First-principles data

Within r2SCAN+rVV10, amorphous Sb7S50Te43 (remark: a learned potential made the glass; its conductivities tend to be high) is found to have a 300 K min. thermal conductivity (Cahill-Pohl) of 0.27 W m-1 K-1, a high-temperature k_min from the Cahill model of 0.28 W m-1 K-1, a speed of sound (longitudinal) of 2.33 km/s and a transverse sound velocity vt of 1.25 km/s.

Within r2SCAN+rVV10, amorphous C56H44 (density 1.779 g/cm³) (remark: a learned potential made the glass) is found to have a 300 K min. thermal conductivity (Cahill-Pohl) of 1.8 W m-1 K-1, a high-temperature k_min from the Cahill model of 2.9 W m-1 K-1, a speed of sound (longitudinal) of 8.98 km/s and a transverse sound velocity vt of 4.74 km/s.

amorphous Si0.78Al0.22O0.667N0.815 was studied in r2SCAN+rVV10 (remark: a learned potential made the glass), where its 300 K min. thermal conductivity (Cahill-Pohl) equals 1.5 W m-1 K-1, its high-temperature k_min from the Cahill model equals 2.0 W m-1 K-1, its speed of sound (longitudinal) equals 8.60 km/s and its transverse sound velocity vt equals 4.97 km/s.

amorphous Sb16Te57S27 was studied in r2SCAN+rVV10 (remark: a learned potential made the glass; its conductivities tend to be high), where its 300 K min. thermal conductivity (Cahill-Pohl) equals 0.25 W m-1 K-1, its high-temperature k_min from the Cahill model equals 0.26 W m-1 K-1, its speed of sound (longitudinal) equals 2.27 km/s and its transverse sound velocity vt equals 1.22 km/s.

Within r2SCAN+rVV10, amorphous Si89N11 (density 2.247 g/cm³) (remark: a learned potential made the glass) is found to have a 300 K min. thermal conductivity (Cahill-Pohl) of 1.1 W m-1 K-1, a high-temperature k_min from the Cahill model of 1.3 W m-1 K-1, a speed of sound (longitudinal) of 7.68 km/s and a transverse sound velocity vt of 4.60 km/s.

Within r2SCAN+rVV10, amorphous In77Si17Ge6 oxide (remark: a learned potential made the glass) is found to have a 300 K min. thermal conductivity (Cahill-Pohl) of 0.88 W m-1 K-1, a high-temperature k_min from the Cahill model of 0.98 W m-1 K-1, a speed of sound (longitudinal) of 4.93 km/s and a transverse sound velocity vt of 2.42 km/s.

Within r2SCAN+rVV10, amorphous Sn8Te85S7 (remark: a learned potential made the glass; its conductivities tend to be high) is found to have a 300 K min. thermal conductivity (Cahill-Pohl) of 0.24 W m-1 K-1, a high-temperature k_min from the Cahill model of 0.24 W m-1 K-1, a speed of sound (longitudinal) of 2.22 km/s and a transverse sound velocity vt of 1.20 km/s.

Within r2SCAN+rVV10, amorphous B52H23N15Si10 (density 2.345 g/cm³) (remark: a learned potential made the glass) is found to have a 300 K min. thermal conductivity (Cahill-Pohl) of 1.9 W m-1 K-1, a high-temperature k_min from the Cahill model of 3.4 W m-1 K-1, a speed of sound (longitudinal) of 10.9 km/s and a transverse sound velocity vt of 6.32 km/s.

amorphous Si54B40Li6 oxide was studied in r2SCAN+rVV10 (remark: a learned potential made the glass), where its 300 K min. thermal conductivity (Cahill-Pohl) equals 0.97 W m-1 K-1, its high-temperature k_min from the Cahill model equals 1.1 W m-1 K-1, its speed of sound (longitudinal) equals 5.01 km/s and its transverse sound velocity vt equals 2.99 km/s.

amorphous 46.9HfO2–29.6ZrO2–13Ta2O5–10.5Nb2O5 (mol%) was studied in r2SCAN+rVV10 (remark: a learned potential made the glass), where its 300 K min. thermal conductivity (Cahill-Pohl) equals 0.90 W m-1 K-1, its high-temperature k_min from the Cahill model equals 0.99 W m-1 K-1, its speed of sound (longitudinal) equals 4.76 km/s and its transverse sound velocity vt equals 2.47 km/s.

amorphous 62.6SiO2–25.7GeO2–11.7Na2O (mol%) was studied in r2SCAN+rVV10 (remark: a learned potential made the glass), where its 300 K min. thermal conductivity (Cahill-Pohl) equals 0.88 W m-1 K-1, its high-temperature k_min from the Cahill model equals 0.96 W m-1 K-1, its speed of sound (longitudinal) equals 4.73 km/s and its transverse sound velocity vt equals 2.82 km/s.

Within r2SCAN+rVV10, amorphous Al0.9Mg0.1O0.58N0.58 (remark: a learned potential made the glass) is found to have a 300 K min. thermal conductivity (Cahill-Pohl) of 1.5 W m-1 K-1, a high-temperature k_min from the Cahill model of 2.1 W m-1 K-1, a speed of sound (longitudinal) of 8.84 km/s and a transverse sound velocity vt of 4.94 km/s.

Within r2SCAN+rVV10, amorphous 71.8SiO2–19.2Al2O3–9B2O3 (mol%) (remark: a learned potential made the glass) is found to have a 300 K min. thermal conductivity (Cahill-Pohl) of 1.1 W m-1 K-1, a high-temperature k_min from the Cahill model of 1.3 W m-1 K-1, a speed of sound (longitudinal) of 6.03 km/s and a transverse sound velocity vt of 3.54 km/s.

Within r2SCAN+rVV10, amorphous 50Al2O3–50Ta2O5 (mol%) (remark: a learned potential made the glass) is found to have a 300 K min. thermal conductivity (Cahill-Pohl) of 0.94 W m-1 K-1, a high-temperature k_min from the Cahill model of 1.0 W m-1 K-1, a speed of sound (longitudinal) of 4.89 km/s and a transverse sound velocity vt of 2.68 km/s.

Within r2SCAN+rVV10, amorphous B48N39C8H5 (density 3.013 g/cm³) (remark: a learned potential made the glass; the glass is under strong stress) is found to have a 300 K min. thermal conductivity (Cahill-Pohl) of 1.9 W m-1 K-1, a high-temperature k_min from the Cahill model of 5.0 W m-1 K-1, a speed of sound (longitudinal) of 14.0 km/s and a transverse sound velocity vt of 8.50 km/s.

Within r2SCAN+rVV10, amorphous Si79Al21 oxynitride with 70% N (remark: a learned potential made the glass) is found to have a 300 K min. thermal conductivity (Cahill-Pohl) of 1.5 W m-1 K-1, a high-temperature k_min from the Cahill model of 2.2 W m-1 K-1, a speed of sound (longitudinal) of 9.15 km/s and a transverse sound velocity vt of 5.23 km/s.